Computed values

Q: What does mBJ give for AlO2H (R3m)?
A: The calculated E_g^dir − E_g (mBJ) is 0.14 eV.

Q: What does mBJ give for InSrAsO (R3m)?
A: The calculated E_g^dir − E_g (mBJ) is 0.00 eV.

Task: estimate the mBJ result for Sn4AgCs3 (Pmmn).
Answer: calculated E_g^dir − E_g (mBJ) 0.40 eV

Q: What does mBJ give for Ca3GeSe4 (R3m)?
A: The calculated E_g^dir − E_g (mBJ) is 0.00 eV.

Task: estimate the mBJ result for Ba2PCl (Fd-3m).
Answer: calculated E_g^dir − E_g (mBJ) 0.00 eV

Q: What does mBJ give for Sn7Pb2Cs4 (Imm2)?
A: The calculated E_g^dir − E_g (mBJ) is 0.17 eV.